## SmRh(110)/Gd2Ti2O7(110) interface
r2SCAN+rVV10 with HSE06 band edges results
remark: this method failed a lab check: a barrier's change between two metals on one substrate; 4f levels left out
Schottky barrier to the conduction band: 0.60 eV
Schottky barrier to the valence band: 3.89 eV

## F-terminated diamond(001) with a Zr overlayer
r2SCAN with HSE06 band edges results
remark: this method failed its lab check
Schottky barrier to the conduction band: 0.54 eV
Schottky barrier to the valence band: 4.75 eV

## YP(100)/BaAgP(10-10) interface
r2SCAN+rVV10 with HSE06 band edges results
remark: this method failed a lab check: a barrier's change between two metals on one substrate
Schottky barrier to the conduction band: 0.78 eV
Schottky barrier to the valence band: -0.04 eV

## amorphous Si0.8Sc0.2O1.63N0.18 on monolayer WSe2
r2SCAN with hybrid band edges results
remark: a learned potential made the glass; this method failed its lab check
electron injection barrier: 1.997 eV
hole injection barrier: 3.656 eV

## TiC(100)/Rh2S3(100) interface
r2SCAN+rVV10 with HSE06 band edges results
remark: this method failed a lab check: a barrier's change between two metals on one substrate
Schottky barrier to the conduction band: 0.374 eV
Schottky barrier to the valence band: 0.771 eV

## LaMg3(100)/PtP2(100) interface
r2SCAN+rVV10 with HSE06 band edges results
remark: this method failed a lab check: a barrier's change between two metals on one substrate
Schottky barrier to the conduction band: 1.16 eV
Schottky barrier to the valence band: 0.60 eV

## InGaAs2(110) with a Pt2Ge overlayer
r2SCAN with HSE06 band edges results
remark: this method failed a lab check: a barrier's change between two contacts on one III–V crystal; this method failed a lab check: a barrier's change between two nitrides or other such compounds on Si or Ge
Schottky barrier to the conduction band: -0.08 eV
Schottky barrier to the valence band: 0.60 eV

## ZnS(110) with a Sc3CoC4 overlayer
r2SCAN with HSE06 band edges results
remark: this method failed its lab check
Schottky barrier to the conduction band: 0.84 eV
Schottky barrier to the valence band: 2.52 eV

## monolayer PtTe2 on Co(0001)
r2SCAN+rVV10 with HSE06 band edges results
remark: this method failed a lab check: a barrier's change between two contacts, against spectra
Schottky barrier to the conduction band: 0.917 eV
Schottky barrier to the valence band: -0.266 eV

## InP(001) with an Os overlayer
r2SCAN with HSE06 band edges results
remark: this method failed a lab check: a barrier's change between two contacts on one III–V crystal; this method failed a lab check: a barrier's change between two nitrides or other such compounds on Si or Ge
Schottky barrier to the conduction band: 0.44 eV
Schottky barrier to the valence band: 0.90 eV

## Lu(0001)/Dy2O3(110) interface
r2SCAN+rVV10 with HSE06 band edges results
remark: this method failed a lab check: a barrier's change between two metals on one substrate; 4f levels left out
Schottky barrier to the conduction band: 0.88 eV
Schottky barrier to the valence band: 4.61 eV

## P-62m TaN(10-11) on P4/nmm WO3(001)
r2SCAN+rVV10 with HSE06 band edges results
remark: this method failed a lab check: a barrier's change between two metals on one substrate
Schottky barrier to the conduction band: -0.88 eV
Schottky barrier to the valence band: 2.55 eV

## Pt2Si on Si(110), with segregated Sb
r2SCAN with HSE06 band edges results
remark: this method failed its lab check
Schottky barrier to the conduction band: 0.55 eV
Schottky barrier to the valence band: 0.56 eV

## 4H-SiC(0001) with a Ti overlayer
r2SCAN with HSE06 band edges results
remark: this method failed its lab check
Schottky barrier to the conduction band: 1.20 eV
Schottky barrier to the valence band: 1.94 eV
experiment: Ti on SiC (4H): Schottky barrier for electrons 1.3 eV (C-face, hydrogen-terminated before metallization, C-V), Schottky barrier for holes 2.07 eV (1.2e+16 carriers per cm³, 300 K, p-type, C-V)

## LaCu2(10-10)/InSb(110) interface
r2SCAN+rVV10 with HSE06 band edges results
remark: this method failed a lab check: a barrier's change between two metals on one substrate
Schottky barrier to the conduction band: -0.24 eV
Schottky barrier to the valence band: 0.33 eV

## monolayer SnS on Pt3Sn(111)
r2SCAN+rVV10 with HSE06 band edges results
remark: the sheet didn't stay whole; this method failed a lab check: a barrier's change between two contacts, against spectra
Schottky barrier to the conduction band: 1.09 eV
Schottky barrier to the valence band: 1.04 eV

## Mg(0001)/Ba2ZnO3(001) interface, lattice match 2
r2SCAN+rVV10 with HSE06 band edges results
remark: this method failed a lab check: a barrier's change between two metals on one substrate
Schottky barrier to the conduction band: 0.489 eV
Schottky barrier to the valence band: 3.98 eV

## Ge(001) with a TaIr3 overlayer
r2SCAN with HSE06 band edges results
remark: this method failed its lab check
Schottky barrier to the conduction band: 0.52 eV
Schottky barrier to the valence band: 0.14 eV

## diamond(110) with a PtSn overlayer
r2SCAN with HSE06 band edges results
remark: this method failed its lab check
Schottky barrier to the conduction band: 4.05 eV
Schottky barrier to the valence band: 1.25 eV

## Fm-3m Cu(100) on Pbca HfO2(010)
r2SCAN+rVV10 with HSE06 band edges results
remark: this method failed a lab check: a barrier's change between two metals on one substrate
Schottky barrier to the conduction band: 1.81 eV
Schottky barrier to the valence band: 4.20 eV

## Ti(0001)/MnPS3(001) interface
r2SCAN+rVV10 with HSE06 band edges results
remark: this method failed a lab check: a barrier's change between two metals on one substrate
Schottky barrier to the conduction band: 1.34 eV
Schottky barrier to the valence band: 1.65 eV

## Ir(001)/YAlO3(100) interface
r2SCAN+rVV10 with HSE06 band edges results
Schottky barrier to the conduction band: 3.82 eV

## TaSi2 on 6H-SiC(0001)
r2SCAN with HSE06 band edges results
remark: this method failed its lab check
Schottky barrier to the conduction band: 1.43 eV
Schottky barrier to the valence band: 1.48 eV
experiment: TaSi2 on SiC (6H): Schottky barrier for electrons 1.8 eV ((000-1) face, n-type, C-face, as-deposited sputtered contact)

## β-Ga2O3(001) with a Ta2C overlayer
r2SCAN with HSE06 band edges results
remark: this method failed its lab check
Schottky barrier to the conduction band: 0.21 eV
Schottky barrier to the valence band: 3.98 eV

## amorphous Si0.6Sc0.4O1.8 on GaN
r2SCAN with hybrid band edges results
remark: a learned potential made the glass; this method failed a lab check: barrier for electrons
electron injection barrier: 3.22 eV

## a-Ti0.6Hf0.4O2/4H-SiC gate stack
r2SCAN with hybrid band edges results
remark: a learned potential made the glass; this method failed a lab check: barrier for electrons
electron injection barrier: -0.0760 eV

## GaN(10-10) with a ZrN overlayer
r2SCAN with HSE06 band edges results
remark: this method failed its lab check
Schottky barrier to the conduction band: 0.32 eV
Schottky barrier to the valence band: 2.84 eV

## AlAs(110) with a Ti3Ir overlayer
r2SCAN with HSE06 band edges results
remark: this method failed its lab check
Schottky barrier to the conduction band: 0.68 eV
Schottky barrier to the valence band: 1.31 eV

## W2C(010)/BeO(10-10) interface
r2SCAN+rVV10 with HSE06 band edges results
remark: this method failed a lab check: a barrier's change between two metals on one substrate
Schottky barrier to the conduction band: 5.26 eV
Schottky barrier to the valence band: 4.33 eV

## Fm-3m Pt(110) on Pmc21 ScAlN2(110) [wurtzite (10-10)]
r2SCAN+rVV10 with HSE06 band edges results
remark: this method failed a lab check: a barrier's change between two metals on one substrate
Schottky barrier to the conduction band: 2.65 eV
Schottky barrier to the valence band: 1.56 eV

## Ni(100)/TiO2(112) [I41/amd] interface
r2SCAN+rVV10 with HSE06 band edges results
remark: this method failed a lab check: a barrier's change between two metals on one substrate
Schottky barrier to the conduction band: 0.25 eV
Schottky barrier to the valence band: 3.35 eV
experiment: Ni on TiO2 (rutile): Schottky barrier for electrons 1.1 eV (film, 298 K, effective barrier, thermally grown oxide on Ti, current-voltage)

## InGaP2(001) with a MoSi2 overlayer
r2SCAN with HSE06 band edges results
remark: this method failed a lab check: a barrier's change between two contacts on one III–V crystal; this method failed a lab check: a barrier's change between two nitrides or other such compounds on Si or Ge
Schottky barrier to the conduction band: 0.892 eV
Schottky barrier to the valence band: 0.841 eV